Computed values

VNbCN (P3m1)
functional: GGA-PBEsol
volume: 9.6 Å³/atom